| compound | space group | method | CIE 1976 lightness | color coordinate a* | CIELAB b* | chroma C* |
|---|---|---|---|---|---|---|
| HfRh2P2 (hafnium rhodium phosphide) | P-3m1 | r2SCAN | 72 | 2 | -4 | 4 |
| Sr2YRh4Sn3 | P-4m2 | r2SCAN | 76 | -2 | 1 | 3 |
| intermetallic MgZrPd2Zn2 | P-3m1 | r2SCAN | 76 | 3 | -1 | 3 |
| V12WSi3 (vanadium tungsten silicide) | Pmmm | r2SCAN | 82 | 1 | 1 | 2 |
| NiIrSe4 (nickel iridium selenide) | C2/m | r2SCAN+rVV10 | 74 | 3 | 5 | 6 |
| intermetallic LaNi2Ga | R-3m | r2SCAN | 79 | 2 | 3 | 3 |
| intermetallic Ti2V2Ga3 | Cmmm | r2SCAN | 79 | -1 | 7 | 7 |
| intermetallic Pd9PtZn2 | P4/mmm | r2SCAN | 86 | 2 | 5 | 6 |
| intermetallic WBe22 | Fd-3m | r2SCAN | 81 | -2 | 7 | 8 |
| La2AgO4 (lanthanum silver oxide) | I4/mmm | r2SCAN | 33 | 1 | -7 | 7 |
| ScZrF6 (scandium zirconium fluoride) | Fm-3m | r2SCAN | 2 | 3 | -12 | 12 |
| B2 TiOs | Pm-3m | r2SCAN | 83 | -4 | 1 | 4 |
| LiPdAu2O4 | C2/m | r2SCAN | 65 | -5 | 1 | 6 |
| intermetallic NbWIr2 | P4/mmm | r2SCAN | 80 | -3 | -1 | 3 |
| Sr2CuZn3Ge4 (strontium copper zinc germanide) | P-4m2 | r2SCAN | 72 | 4 | -6 | 7 |
| intermetallic MgZrAu2 | Fm-3m | r2SCAN | 73 | 3 | 12 | 12 |
| intermetallic Hf3Mn2In3 | P-62m | r2SCAN | 76 | 3 | 2 | 3 |
| intermetallic LaPdAl11 | C2/m | r2SCAN | 90 | 0.00 | 2 | 2 |
| Mg2Zn4Ga3 | P-1 | r2SCAN | 90 | 0.00 | -3 | 3 |
| Ru2MnGa | P4/mmm | r2SCAN | 80 | 0.00 | 2 | 2 |
| MgIr2Ge2 (magnesium iridium germanide) | P4/nmm | r2SCAN | 78 | 0.00 | -1 | 1 |
| SrIrB (strontium iridium boride) | Cmce | r2SCAN | 72 | 0.00 | -1 | 1 |
| CuZnP (copper zinc phosphide) | C2 | r2SCAN | 74 | 1 | -3 | 3 |
| intermetallic Au7Ga5 | P-1 | r2SCAN | 88 | -1 | 5 | 5 |
| HfP3Rh6Si | P-6 | r2SCAN | 77 | -2 | 4 | 5 |
| cobaltous sulfide (CoS) | P4/nmm | r2SCAN+rVV10 | 74 | -4 | 4 | 6 |
| Pd3CdH (palladium cadmium hydride) | Pm-3m | r2SCAN | 79 | -3 | -2 | 4 |
| intermetallic Ba2Pt | P42/mnm | r2SCAN | 72 | 2 | 35 | 35 |
| intermetallic Ca2LaZn6 | P6/mmm | r2SCAN | 87 | 3 | 4 | 6 |
| As2AuSc6Se3 | C2/m | r2SCAN | 62 | 0.00 | -2 | 2 |
| Y3RhB7 (yttrium rhodium boride) | Cmcm | r2SCAN | 70 | 0.00 | -1 | 1 |
| Ba2IrAgN (barium iridium silver nitride) | P4/mmm | r2SCAN+rVV10 | 73 | 0.00 | 2 | 2 |